First-principles data

MACE-MPA-0+D3(BJ) (machine-learned potential) run on Ga3InS4 (Cm, No. 8) finished: cell volume V = 373.7 Å³, number of formula units Z = 2
hybrid DFT (HSE06) run on In2Cu4Au3 (C2/m, No. 12) finished: cell volume V = 287.0 Å³, number of formula units Z = 2, volume per atom = 15.94 Å³
DFT (PBEsol) run on Cs2Cd3Te4 (Ibam) finished: cell volume V (Z = 4) = 1343 Å³
DFT (r2SCAN) run on In2NiTb (Cmcm, No. 63) finished: cell volume V = 330.1 Å³, number of atoms in the cell = 16
DFT (PBE) run on zinc-blende GaAs (F-43m) finished: cell volume V (Z = 4) = 190.1 Å³, volume per atom = 23.76 Å³
r2SCAN+rVV10 run on RhTa5 (P4/mmm, No. 123) finished: cell volume V = 102.6 Å³, number of formula units Z = 1, volume per atom = 17.10 Å³
DFT (PBEsol) run on Sn2Nb (Fddd, No. 70) finished: cell volume V (48 atoms) = 1051 Å³, volume per atom = 21.89 Å³
PET-OMat-S+D3(BJ) (machine-learned potential) run on ordered Ge1.5Si1.5N4 (R-3m, No. 166) finished: cell volume V (hexagonal axes, 42 atoms) = 381.6 Å³
PET-OMAD-S (machine-learned potential) run on HfPt2Al (Fm-3m) finished: cell volume V = 260.8 Å³, number of atoms in the cell = 16, volume per atom = 16.30 Å³
r2SCAN+rVV10 run on Pb5CaTe6 (C2/m, No. 12) finished: cell volume V = 814.1 Å³, number of formula units Z = 2
DFT (LDA) run on SnCdS2 (R-3m) finished: cell volume V (hexagonal axes) = 256.8 Å³, number of formula units Z = 3
optB88-vdW run on MnCr2Zr (F-43m, No. 216) finished: cell volume V = 216.3 Å³, number of formula units Z = 4